Calculated properties

With DD-RSH-CAM, we obtain for Cu2CdSiSe3S in Cm a computed band gap by DD-RSH-CAM of 2.36 eV. With DD-RSH-CAM, we obtain for InGa2AlO6 in C2/c a computed band gap by DD-RSH-CAM of 5.43 eV.